cubic ZnBe3Se4 (P-43m), temperature: 300 / Boltzmann equation in r²SCAN+rVV10 / directionally averaged lattice thermal conductivity κL at room temperature from the r2SCAN phonon BTE 28.73 W/mK / vdW-corrected r2SCAN phonon thermal conductivity κph in the direction of poorest heat conduction at room temperature 28.7 W/mK / max/min LTC anisotropy at room temperature (DFT-r2SCAN + BTE) 1.00 / average frequency-normalised phonon linewidth at room temperature (Boltzmann transport, r2SCAN) 0.48 % / ratio of coherence conductivity κc to total lattice thermal conductivity κL at room temperature (BTE with the r2SCAN functional) 0.65 %
Fe2Pd9Zn (P4/mmm) / r²SCAN / average volume of iron atoms by Bader partitioning 10.7 Å³ / average volume of palladium atoms by Bader partitioning 15.6 Å³ / average volume of zinc atoms by Bader partitioning 11.3 Å³
orthorhombic YTa3C4 (Cmmm) / r²SCAN / shear modulus 205 GPa / elastic modulus (E) 493 GPa
alpha-bismuth tantalate, Ta_{Bi} center / r²SCAN with HSE06 band edges / (-/2-) defect level above the top of the valence band 3.69 eV / (-/2-) defect level below the bottom of the conduction band 0.76 eV
trigonal ZnPbSeTe (P3m1) / HSE06 / average electron effective mass 0.44 m_0
trigonal U2AsN2 (P-3m1) / r²SCAN / magnetic moment 0.60 Bohr magnetons per atom
monoclinic sodium iron carbonophosphate (P21/m) / HSE06 / calculated band gap 4.04 eV
amorphous In2O3-Ga2O3 (molar ratio 52:48) / r²SCAN+rVV10 (remark: a learned potential made the glass; this method failed its lab check; its conductivities tend to be low) / Allen–Feldman κ at 600 K 0.895 W/mK
monoclinic Mg2FeTa2O8 (C2/c), temperature: 300, mass of: Ta, mass: 92.9 / Boltzmann equation in r²SCAN+U, with Ta's mass set to 92.9 / average phonon linewidth-to-frequency ratio at room temperature from the r2SCAN+U Boltzmann transport equation with the mass of one element modified 1.70 % / coherence fraction κC/κL at room temperature (r2SCAN+U, BTE, one element's mass changed) 12.00 % / four-phonon scattering fraction for heat-carrying phonons at room temperature (BTE, r2SCAN+U, one element's mass changed) 5.0 % / mean free path Λ50 at which the normalised cumulative κ_lat reaches 0.5 (r²SCAN+U BTE, one element's mass modified, T = 300 K) 23.8 nm
orthorhombic Y2HfCo2 (Immm) / r²SCAN / electric field gradient Vzz at Co -1.83 ×10²¹ V/m² / EFG asymmetry (Co) 0.98 / Co quadrupolar coupling magnitude 18.6 MHz / highest-frequency Co NQR line 3.57 MHz
film of monoclinic As2Te3(001) on orthorhombic Bi2TeO6(010) / r²SCAN+rVV10 / work per unit area to separate the interface into two free surfaces 0.700 J/m2 / shortest interatomic distance across the interface 1.79 Å / interfacial dipole shift -0.693 eV
orthorhombic Sr3Ge5 (Cmcm) / r²SCAN / mean atomic volume 25.8 Å³ per atom